Calculated properties

1. Rb3CaV2O8 (C2/m): r2SCAN shifted to the HSE06 gap refractive index (589 nm, 24° from c) 1.88, nb(589 nm) 1.90, refractive index at 589 nm in a direction 31° from the a axis 2.87
2. BaPt₂Zn₂ (I4/mmm): LDA density of electronic states g(E) within roughly 0.2 eV on either side of the Fermi level 0.373 states/eV per atom